Computed values

| Formula | Symmetry | System | Functional | Result |
|---|---|---|---|---|
| Mg3Sn2O7(110) surface | Cmc2_1 | O termination above Sn, from the bulk band edges | r²SCAN | surface ionization energy 7.39 eV |
| quartz-type germanium dioxide | - | nearest-neighbor F_O–Y_Ge pair | HSE | transition level above valence band (+1/0) 1.23 eV; transition level below conduction band (+1/0) 4.24 eV; transition level above valence band (0/-2) 5.12 eV; transition level below conduction band (0/-2) 0.34 eV |
| Pt2Al3 | P-3m1 | - | PBEsol + spin-orbit coupling | resistivity at 300 K (a) 5.8 μΩ cm; resistivity at 300 K (c) 12 μΩ cm |
| Mo3CrB4 | Imm2 | - | r²SCAN | bulk modulus 293 GPa |
| SrMg5Bi4 | P-3m1 | - | r²SCAN | density 5.806 g/cm³; mean distance to the nearest neighbour 2.995 Å; lattice constant a 4.735 Å; lattice constant c 15.39 Å; mean distance from the Bi site to its first shell of neighbours 3.002 Å |
| PdCo7Ge4 | P-3m1 | - | GGA-PBEsol | theoretical band gap 0.00 eV |
| Tb2OSeF2 | P6_3/m | T = 300 K | r²SCAN | median speed (heat carriers along the best direction) 1.6 km/s; median lifetime (heat carriers along the best direction) 7.6 ps |
| Ge(001)/PtGe interface | - | - | r²SCAN | interface energy 0.80 J/m² |